First-principles data

- orthorhombic NaTa3N5 [Cmcm, orthorhombic]: HSE06+SOC Seebeck coefficient along a at zero doping and T = 300 K 9 μV/K, Seebeck coefficient along a at zero doping and T = 600 K 20 μV/K, Seebeck coefficient along a at zero doping and T = 900 K 27 μV/K, undoped b-axis Seebeck coefficient at 300 K 1 μV/K, undoped b-axis Seebeck coefficient at 600 K 3 μV/K, undoped b-axis Seebeck coefficient at 900 K 4 μV/K
- Ag2CdSnTe2Se2 [Fmm2]: r2SCAN+SOC (remark: The undoped crystal's own electrons and holes change the coefficient by 10 μV/K or more up to 10¹⁹ per cm³ at 300 K, up to 10²⁰ at 600 K and up to 10²⁰ at 900 K, and the second set's often at heavier doping and lower temperature too. Those values, of which some even have their sign reversed, hang on the gap, and on giving electrons and holes the same relaxation time. r2SCAN usually makes a gap too narrow. HSE06 gives these bands a gap of 0.35 eV) intrinsic Seebeck coefficient at 300 K -34 μV/K, intrinsic Seebeck coefficient at 600 K -33 μV/K, intrinsic Seebeck coefficient at 900 K -37 μV/K
- orthorhombic BeSiAsP [I2_12_12_1, orthorhombic]: r2SCAN+SOC intrinsic Seebeck coefficient at 600 K -21 μV/K, intrinsic Seebeck coefficient at 900 K 20 μV/K
- orthorhombic Ag2PdO2 [Immm, orthorhombic]: r2SCAN+SOC (remark: The undoped crystal's own electrons and holes change the coefficient by 10 μV/K or more up to 10¹⁸ per cm³ at 300 K, up to 10²⁰ at 600 K and up to 10²⁰ at 900 K, and the second set's often at heavier doping and lower temperature too. Those values, of which some even have their sign reversed, hang on the gap, and on giving electrons and holes the same relaxation time. r2SCAN usually makes a gap too narrow. HSE06 gives these bands a gap of 1.10 eV) intrinsic Seebeck coefficient at 300 K -13 μV/K, intrinsic Seebeck coefficient at 600 K -50 μV/K, intrinsic Seebeck coefficient at 900 K -65 μV/K
- Sr2NbO3N [Cmcm]: r2SCAN+SOC (remark: The undoped crystal's own electrons and holes change the coefficient by 10 μV/K or more up to 10¹⁸ per cm³ at 900 K, and the second set's often at heavier doping and lower temperature too. Those values hang on the gap, and on giving electrons and holes the same relaxation time. r2SCAN usually makes a gap too narrow. HSE06 gives these bands a gap of 1.52 eV) intrinsic Seebeck coefficient at 600 K -229 μV/K, intrinsic Seebeck coefficient at 900 K -173 μV/K
- CuGa5S8 [P-42m]: r2SCAN+SOC Seebeck coefficient along a at zero doping and T = 900 K -569 μV/K, undoped c-axis Seebeck coefficient at 900 K -822 μV/K
- AgGa5Se4S4 [P-42m]: HSE06+SOC intrinsic Seebeck coefficient at 900 K -442 μV/K
- orthorhombic Sr5Sn2P6 [Pbam, orthorhombic]: r2SCAN+SOC (remark: The undoped crystal's own electrons and holes change the coefficient by 10 μV/K or more up to 10¹⁸ per cm³ at 600 K and up to 10¹⁹ at 900 K, and the second set's often at heavier doping and lower temperature too. Those values hang on the gap, and on giving electrons and holes the same relaxation time. r2SCAN usually makes a gap too narrow. HSE06 gives these bands a gap of 1.02 eV) Seebeck coefficient along a at zero doping and T = 600 K -445 μV/K, Seebeck coefficient along a at zero doping and T = 900 K -235 μV/K, undoped b-axis Seebeck coefficient at 600 K -382 μV/K, undoped b-axis Seebeck coefficient at 900 K -211 μV/K, undoped c-axis Seebeck coefficient at 600 K -122 μV/K, undoped c-axis Seebeck coefficient at 900 K -161 μV/K
- Ru3Al2Si3 [P-1]: HSE06+SOC S (undoped, third-best conducting axis, 300 K) 748 μV/K, S (undoped, third-best conducting axis, 600 K) 447 μV/K, S (undoped, third-best conducting axis, 900 K) 301 μV/K
- tetragonal Ag2CuPTe4 [I-4, tetragonal]: HSE06+SOC intrinsic Seebeck coefficient at 300 K 183 μV/K, intrinsic Seebeck coefficient at 600 K 52 μV/K, intrinsic Seebeck coefficient at 900 K 50 μV/K
- monoclinic KSe3 [C2, monoclinic]: HSE06+SOC intrinsic Seebeck coefficient along the direction of highest electrical conductivity at 600 K -480 μV/K, intrinsic Seebeck coefficient along the direction of highest electrical conductivity at 900 K -390 μV/K, intrinsic S at T = 600 K along the principal axis with the second-largest σ -64 μV/K, intrinsic S at T = 900 K along the principal axis with the second-largest σ 320 μV/K, S (undoped, third-best conducting axis, 600 K) 400 μV/K, S (undoped, third-best conducting axis, 900 K) 42 μV/K
- orthorhombic Sr2MgSbAs [Cmc2_1, orthorhombic]: HSE06+SOC intrinsic Seebeck coefficient at 900 K -292 μV/K
- pyrite-type ZnSe2 [Pa-3]: HSE06+SOC intrinsic Seebeck coefficient at 900 K 125 μV/K
- cubic TaMnCoAl [F-43m, cubic]: HSE06+SOC intrinsic Seebeck coefficient at 900 K 383 μV/K
- RhAsO4 [I41md]: r2SCAN+SOC (remark: The undoped crystal's own electrons and holes change the coefficient by 10 μV/K or more up to 10¹⁹ per cm³ at 300 K, up to 10²⁰ at 600 K and up to 10²¹ at 900 K, and the second set's often at heavier doping and lower temperature too. Those values, of which some even have their sign reversed, hang on the gap, and on giving electrons and holes the same relaxation time. r2SCAN usually makes a gap too narrow. HSE06 gives these bands a gap of 1.50 eV) Seebeck coefficient along a at zero doping and T = 300 K -329 μV/K, Seebeck coefficient along a at zero doping and T = 600 K -212 μV/K, Seebeck coefficient along a at zero doping and T = 900 K -174 μV/K, undoped c-axis Seebeck coefficient at 300 K -64 μV/K, undoped c-axis Seebeck coefficient at 600 K -104 μV/K, undoped c-axis Seebeck coefficient at 900 K -117 μV/K
- rhombohedral Ca4NiO6 [R-3c, rhombohedral]: r2SCAN+U+SOC (remark: The holes are so heavy that they may hop rather than move in bands, which the calculation assumes) intrinsic Seebeck coefficient at 900 K -642 μV/K
- Ga4SnSb2Te [I-42m]: HSE06+SOC Seebeck coefficient along a at zero doping and T = 600 K -380 μV/K, Seebeck coefficient along a at zero doping and T = 900 K -275 μV/K, undoped c-axis Seebeck coefficient at 600 K -367 μV/K, undoped c-axis Seebeck coefficient at 900 K -256 μV/K
- tetragonal BiCuOTe [P4/nmm, tetragonal]: r2SCAN+SOC (remark: The undoped crystal's own electrons and holes change the coefficient by 10 μV/K or more up to 10²⁰ per cm³ at 300 K, up to 10²⁰ at 600 K and up to 10²¹ at 900 K, and the second set's often at heavier doping and lower temperature too. Those values, of which some even have their sign reversed, hang on the overlap, and on giving electrons and holes the same relaxation time. r2SCAN can close a real gap. HSE06 gives these bands a gap of 0.20 eV) Seebeck coefficient along a at zero doping and T = 300 K 23 μV/K, Seebeck coefficient along a at zero doping and T = 600 K 9 μV/K, undoped c-axis Seebeck coefficient at 300 K -45 μV/K, undoped c-axis Seebeck coefficient at 600 K -95 μV/K, undoped c-axis Seebeck coefficient at 900 K -114 μV/K
- orthorhombic Ag2CdSiTe2Se2 [Fmm2, orthorhombic]: r2SCAN+SOC (remark: The undoped crystal's own electrons and holes change the coefficient by 10 μV/K or more up to 10¹⁸ per cm³ at 600 K and up to 10¹⁹ at 900 K, and the second set's often at heavier doping and lower temperature too. Those values, of which some even have their sign reversed, hang on the gap, and on giving electrons and holes the same relaxation time. r2SCAN usually makes a gap too narrow. HSE06 gives these bands a gap of 0.91 eV) undoped c-axis Seebeck coefficient at 300 K -736 μV/K, undoped c-axis Seebeck coefficient at 600 K -391 μV/K, undoped c-axis Seebeck coefficient at 900 K -284 μV/K
- tetragonal TlSe [I4/mcm, tetragonal]: HSE06+SOC intrinsic Seebeck coefficient at 300 K -268 μV/K, intrinsic Seebeck coefficient at 600 K -173 μV/K, intrinsic Seebeck coefficient at 900 K -143 μV/K
- cubic FeSi [Pm-3m, cubic]: r2SCAN+SOC (remark: The undoped crystal's own electrons and holes change the coefficient by 10 μV/K or more up to 10²¹ per cm³ at 300 K, up to 10²¹ at 600 K and up to 10²¹ at 900 K, and the second set's often at heavier doping and lower temperature too. Those values hang on the overlap, and on giving electrons and holes the same relaxation time) intrinsic Seebeck coefficient at 300 K 17 μV/K, intrinsic Seebeck coefficient at 600 K 21 μV/K, intrinsic Seebeck coefficient at 900 K 22 μV/K
- orthorhombic AgInTe2 [Pna2_1, orthorhombic]: HSE06+SOC intrinsic Seebeck coefficient at 600 K -519 μV/K, intrinsic Seebeck coefficient at 900 K -342 μV/K
- rhombohedral Hg4ZnTe5 [R3m, rhombohedral]: r2SCAN+SOC (remark: The undoped crystal's own electrons and holes change the coefficient by 10 μV/K or more up to 10¹⁹ per cm³ at 300 K, up to 10¹⁹ at 600 K and up to 10²⁰ at 900 K, and the second set's often at heavier doping and lower temperature too. Those values, of which some even have their sign reversed, hang on the overlap, and on giving electrons and holes the same relaxation time. r2SCAN can close a real gap) intrinsic Seebeck coefficient at 300 K -51 μV/K, intrinsic Seebeck coefficient at 600 K -62 μV/K, intrinsic Seebeck coefficient at 900 K -61 μV/K
- BaLaAuTe2Se [Cmcm]: HSE06+SOC Seebeck coefficient along a at zero doping and T = 900 K -83 μV/K, undoped b-axis Seebeck coefficient at 600 K 346 μV/K, undoped b-axis Seebeck coefficient at 900 K 270 μV/K, undoped c-axis Seebeck coefficient at 600 K -174 μV/K, undoped c-axis Seebeck coefficient at 900 K -164 μV/K